HSE06 gives La3NbO7 (Pnma, #62) an electronic permittivity of 4.27, a refractive index of 2.07, a birefringence of 0.035, a reflectance below the gap of 0.121 and an electronic polarisability of 20.7 Å³ per formula unit.
HSE06 gives Sr2MnSi2O7 (P-421m) an electronic permittivity of 2.75, a refractive index of 1.66, a birefringence of 0.019, a reflectance below the gap of 0.061 and an electronic polarisability of 15.0 Å³ per formula unit.
HSE06 gives Sr6P3N (R-3, #148) an electronic permittivity of 5.72, a refractive index of 2.39, a birefringence of 0.020, a reflectance below the gap of 0.168 and an electronic polarisability of 45.6 Å³ per formula unit.
HSE06 gives CaIn2F8 (C2/m, #12) an electronic permittivity of 2.12, a refractive index of 1.46, a birefringence of 0.051, a reflectance below the gap of 0.035 and an electronic polarisability of 10.4 Å³ per formula unit.
r2SCAN and HSE06 gives Ca2Cu3O5 (Cmmm, #65) an electronic permittivity of 4.81, an ionic permittivity of 7.28, a refractive index of 2.19, a birefringence of 0.519, a reflectance below the gap of 0.140 and an electronic polarisability of 15.7 Å³ per formula unit.
r2SCAN gives BiGa2OF7 (Imm2, #44) an electronic permittivity of 2.60, an ionic permittivity of 5.56, a refractive index of 1.61, a birefringence of 0.045, a reflectance below the gap of 0.055 and an electronic polarisability of 12.9 Å³ per formula unit.
r2SCAN+U and HSE06 predicts that MnSnTeO6 (P321, #150) has an electronic permittivity of 3.82, an ionic permittivity of 6.97, a refractive index of 1.95, a birefringence of 0.077, a reflectance below the gap of 0.104 and an electronic polarisability of 12.5 Å³ per formula unit.
HSE06 predicts that Cr2SnTeO8 (Cmmm, #65) has an electronic permittivity of 4.40, a refractive index of 2.10, a birefringence of 0.176, a reflectance below the gap of 0.126 and an electronic polarisability of 16.5 Å³ per formula unit.
r2SCAN+U and HSE06 gives Co3Cr4(PO4)6 (P-1, #2) an electronic permittivity of 3.35, an ionic permittivity of 4.26, a refractive index of 1.83, a birefringence of 0.045, a reflectance below the gap of 0.086 and an electronic polarisability of 42.0 Å³ per formula unit.
r2SCAN gives Cd2UO5 (C2/c, #15) an electronic permittivity of 4.48, an ionic permittivity of 9.91, a refractive index of 2.12, a birefringence of 0.073, a reflectance below the gap of 0.128 and an electronic polarisability of 15.0 Å³ per formula unit.
HSE06 predicts that Sn2S3 (P21/m) has an electronic permittivity of 9.23, a refractive index of 3.04, a birefringence of 0.381, a reflectance below the gap of 0.255 and an electronic polarisability of 21.2 Å³ per formula unit.
r2SCAN+D3 gives BaGa2Ge2O8 (P21/c, #14) an electronic permittivity of 2.90.
r2SCAN+U and HSE06 predicts that Ba2Fe2O5 (Imma, #74) has an electronic permittivity of 4.75, an ionic permittivity of 22.8, a refractive index of 2.18, a birefringence of 0.043, a reflectance below the gap of 0.138 and an electronic polarisability of 17.6 Å³ per formula unit.
r2SCAN+U and HSE06 predicts that Na4NiTeO6 (P-1, #2) has an electronic permittivity of 3.02, an ionic permittivity of 7.21, a refractive index of 1.74, a birefringence of 0.131, a reflectance below the gap of 0.073 and an electronic polarisability of 13.2 Å³ per formula unit.
r2SCAN predicts that Ba3MgSb2O9 (P63/mmc) has an electronic permittivity of 3.69, an ionic permittivity of 13.5, a refractive index of 1.92, a birefringence of 0.030, a reflectance below the gap of 0.099 and an electronic polarisability of 24.3 Å³ per formula unit.
HSE06 predicts that Ba2B2O5 (P-1, #2) has an electronic permittivity of 2.77, a refractive index of 1.67, a birefringence of 0.083, a reflectance below the gap of 0.062 and an electronic polarisability of 12.6 Å³ per formula unit.